crystal  space group  case  method  remark  result
orthorhombic WLaO4  Cmmm  in the unit cell of ScWO4  PBEsol  without LO-TO splitting  highest phonon wavenumber at q = 0 (without LO–TO splitting) 1065 cm⁻¹
orthorhombic RhMgCuO4  Imma  -  r2SCAN  -  calculated band gap of the insulating spin channel 1.95 eV
monoclinic Bi3PS3  P21/m  neutral antisite bismuth on the phosphorus sublattice (Bi(P)), 28-atom host supercell, chemical potentials taken from the elemental phases  PBEsol  -  formation energy 0.83 eV
YBiO2Br2  P4mm  -  r²SCAN+rVV10  -  energy offset between the first and second valence bands 0.36 eV
Mg3BN3  P63/m  -  r²SCAN+D3(BJ)  -  calculated band gap Eg 2.70 eV
monoclinic UIn2Br6  P21/c  -  r²SCAN+U  -  effective density of states at the valence band edge at 300 K 4.2e+20 per cm³; splitting between the top valence band and the next same-spin band 0.00 eV; separation of the valence-band edges of the two spin channels 0.04 eV
monoclinic VMnSe3F  Cm  -  r²SCAN+rVV10  -  mean atomic volume 19.4 Å³ per atom
Rh4NiCu5  P3m1  +1% biaxial strain in the (0001) plane  r2SCAN  -  mean density of states in a window of roughly ±0.2 eV centred on EF 0.860 states/eV per atom; spin polarisation in the vicinity of the Fermi level -17.03 %; largest single-site spin moment (m_max) 0.836 μB; E_strained − E_unstrained 3.230 meV per atom; average in-plane stress (tensile positive) 3.850 GPa